Calculated properties

| Compound | Symmetry | Theory | Result |
|---|---|---|---|
| KAgZnS$_{2}$ | Cmme | r²SCAN+rVV10 shifted to the HSE06 gap | refractive index at 589 nm (along a) 2.37; refractive index at 589 nm (along b) 2.23; refractive index at 589 nm (along c) 2.35 |
| TlMoO$_{2}$(PO$_{4}$) | Fddd | r²SCAN shifted to the HSE06 gap | refractive index at 589 nm (along a) 2.00; refractive index at 589 nm (along b) 2.00; refractive index at 589 nm (along c) 2.13 |
| Sr$_{6}$Br$_{5}$Cl$_{7}$ | Amm2 | r²SCAN+rVV10 shifted to the HSE06 gap | refractive index at 589 nm (along a) 1.69; refractive index at 589 nm (along b) 1.65; refractive index at 589 nm (along c) 1.68 |
| RbCaInBr6 | P-31c | r²SCAN+rVV10 shifted to the HSE06 gap | refractive index at 589 nm (across c) 1.81; refractive index at 589 nm (along c) 1.79 |